First-principles data

At the r2SCAN+rVV10 level, Na$_2$PbPuSe$_4$ (space group P2/m) shows an average electron effective mass of 28.00 m₀. At the rev-vdW-DF2 level, HfZr2PtSe8 (space group P2/m) (remark: doubtful: the gap is so narrow that the bands may be inverted) shows an average electron effective mass of 0.49 m₀. According to PBEsol, CoCrO$_3$ (space group R$\bar{3}$) (remark: doubtful: the gap is so narrow that the bands may be inverted) has an average electron effective mass of 1.52 m₀. At the AM05 level, ordered NaMgP$_{0.5}$Sb$_{0.5}$ (space group P4mm) shows an average electron effective mass of 0.19 m₀. According to PBEsol, Na$_2$ZnSnSe$_4$ (space group I$\bar{4}$2m) (under 2 GPa) (remark: doubtful) has an average electron effective mass of 0.40 m₀. At the r2SCAN+rVV10 level, C$_4$H$_2$OS$_4$ (space group P2$_1$/c) shows an average electron effective mass of 7.40 m₀. At the r2SCAN+SOC level, ordered Li$_2$Sn$_{0.5}$Si$_{0.5}$S$_3$ (space group Cm) (remark: doubtful) shows an average electron effective mass of 0.43 m₀. According to LDA, Pb$_3$CdTe$_4$ (space group Amm2) has an average electron effective mass of 0.37 m₀. According to r2SCAN, K$_2$CuCl$_3$ (space group I4/mmm) has an average electron effective mass of 0.45 m₀. At the r2SCAN+rVV10 level, Sr$_3$PdAs$_2$ (space group Pnma) shows an average electron effective mass of 0.45 m₀. According to r2SCAN, CsLiMoO$_4$ (space group F$\bar{4}$3m) has an average electron effective mass of 3.00 m₀. According to r2SCAN, ordered Mg$_{0.8}$Zn$_{0.2}$S (space group R3m) has an average electron effective mass of 0.27 m₀. According to r2SCAN+rVV10, C7H14O6 (space group C2) has an average electron effective mass of 3.50 m₀. At the r2SCAN level, LiTl$_2$Rh$_3$F$_{12}$ (space group R$\bar{3}$m) shows an average electron effective mass of 7.20 m₀. According to r2SCAN+rVV10, C$_{24}$H$_{26}$N$_2$O$_{18}$ (space group P$\bar{1}$) has an average electron effective mass of 6.60 m₀. According to r2SCAN+U, maricite-type AgMnVO$_4$ has an average electron effective mass of 1.40 m₀. According to HSE06, KGeO$_6$I (space group P312) has an average electron effective mass of 0.58 m₀. According to PBEsol, MgCd$_2$Zn$_3$S$_6$ (space group P3m1) (ε$_{biax}$ = +1% in the (11$\bar{2}$0) plane) has an average electron effective mass of 0.16 m₀. According to r2SCAN+rVV10, Na5AuCl4 (space group I4/mmm) has an average electron effective mass of 0.48 m₀. According to r2SCAN, Y$_2$CS (space group R3m) has an average electron effective mass of 0.33 m₀. At the PBEsol level, KSc$_2$NbO$_6$ (space group R3) (remark: doubtful) shows an average electron effective mass of 3.02 m₀. At the PBEsol level, CsTaCl$_6$ (space group F$\bar{4}$3m) (remark: doubtful) shows an average electron effective mass of 1.83 m₀. At the TPSS level, CsAuTe$_2$Se (space group C2/c) shows an average electron effective mass of 0.90 m₀. At the r2SCAN+U level, ZnMn$_2$O$_4$ (space group Fddd) shows an average electron effective mass of 1.20 m₀.